Calculated properties

spin-polarised G0W0@HSE06 (with PBEsol+U's spin-orbit coupling added) predicts that monoclinic Mn₄RhS₈ in C2/m, No. 12 (start: HSE06) has a conduction band edge spin splitting (HSE06+G0W0 with SOC) of 0.00 eV and an E(lowest empty d) − E_CBM (G₀W₀/HSE06 + SOC) of 0.00 eV.